Calculated properties

crystal; symmetry; case; theory; remark; (S²σ/τ)_max at T = 300 K [×10¹⁰ W/(m K² s)]; (S²σ/τ)_max at T = 600 K [×10¹⁰ W/(m K² s)]; (S²σ/τ)_max at T = 900 K [×10¹⁰ W/(m K² s)]
K2CuVS4; Fddd, orthorhombic; positive charge carriers (holes); HSE06+SOC; -; 16; 34; 47
Sr3SiO; Imma, orthorhombic; positive charge carriers (holes); r²SCAN+SOC; The undoped crystal's own electrons and holes change the coefficient by 10 μV/K or more up to 10¹⁸ per cm³ at 600 K and up to 10¹⁹ at 900 K, and the second set's often at heavier doping and lower temperature too. Those values hang on the gap, and on giving electrons and holes the same relaxation time. r2SCAN usually makes a gap too narrow. HSE06 gives these bands a gap of 0.58 eV; 7.2; 20; 35